DFT results

Compound	Space group	Method	Remark	Result
Nb11W5	Pm-3m	r2SCAN meta-GGA	-	unit cell volume (16 atoms) 275.5 Å³
yttrium gallium garnet (Y3Ga5O12)	-	r²SCAN+D3	-	unit cell volume (Z = 8) 1837 Å³
Fr2CuAgTiS4	C222, #21	r2SCAN meta-GGA	-	unit cell volume (18 atoms) 495.3 Å³
B4N3P	P-6m2, #187	r²SCAN+D3(BJ)	-	unit cell volume (Z = 1) 85.59 Å³
BeSiS3	Cmc2_1, #36	HSE06+D3	-	unit cell volume (40 atoms) 690.8 Å³
ZrMoN2	P-6m2, #187	MACE-MPA-0 (machine-learned potential)	doubtful: it relaxed to a cell whose proportions differ from the given one's by over 8%	unit cell volume (Z = 1) 44.69 Å³
ZnGaAsO	Pca2_1, #29	r²SCAN+rVV10	-	unit cell volume (Z = 4) 261.7 Å³; volume per atom 16.36 Å³
BaMgAs2	P-6m2, #187	DFT (PBEsol)	-	unit cell volume 110.0 Å³; number of atoms in the cell 4